Simulation summary

| Formula | Space group | Method | Remark | Result |
|---|---|---|---|---|
| AgScMoO5 | P21/c | r²SCAN | - | magnetic moment 0.00 μB per formula unit |
| MoNiP8 | P-31c | r²SCAN | - | magnetic moment per formula unit 0.00 μB |
| Nb2VN3 | I4/mmm | LAK | another spin order may be lower | total magnetic moment 1.69 μB per formula unit |
| cubic BaNbO3 | - | HSE | - | total magnetic moment per formula unit 0.00 μB |
| CsCoSiO4 | Pna21 | PBE+U | - | net moment per formula unit 0.00 μB |
| Li4BaSb2 | R-3m | r²SCAN | - | total magnetic moment 0.00 μB/formula unit |
| BeVAsO6 | P1 | r²SCAN | - | total spin moment 0.00 μB/formula unit |
| chalcopyrite AgFeSe2 | I-42d | BEEF-vdW | in its own antiferromagnetic order | net moment m per formula unit 0.00 μB |
| MnNi2Zn | Fm-3m | HISS | - | total spin moment per formula unit 5.22 μB |
| MnAlSi | P4/nmm | r²SCAN | - | total magnetic moment per formula unit 0.00 μB |
| TaO(PO4) | P21 | r²SCAN | - | magnetic moment 0.00 μB/formula unit |
| YSc4Mn5 | P4/mmm | GGA-PBEsol | another spin order may be lower | magnetic moment per formula unit 11.22 μB |
| Zr3NbCu8Si8 | P4/mmm | r²SCAN | - | magnetic moment 0.00 μB/formula unit |
| FeRu7 | Fm-3m | GGA-PBEsol | another spin order may be lower | total spin moment per formula unit 1.37 μB |
| CsMn2F7 | Cmmm | r²SCAN | - | magnetic moment per formula unit 0.00 μB |
| KAl2SbO6 | Cmcm | r²SCAN | - | net moment per formula unit 0.00 μB |